First-principles data

monoclinic BaPdS₂O₆ [#15] was studied in DFT-PBEsol, where its unit-cell volume (Z = 4) equals 643.7 Å³.